DFT results

Q: What does r²SCAN give for ZrNiAl-type HfRuP (remark: metallic, and in good metals electrons carry most of the heat)?
A: The electronic thermal conductivity from the Wiedemann–Franz law at room temperature is 3.9 W m-1 K-1, the bulk/shear modulus ratio is 2.35, the longitudinal wave velocity is 5.65 km/s, the shear wave velocity is 2.94 km/s, the average sound speed v<sub>avg</sub> is 3.29 km/s, the Debye temperature is 399 K and the minimum phonon thermal conductivity is 1.1 W m-1 K-1.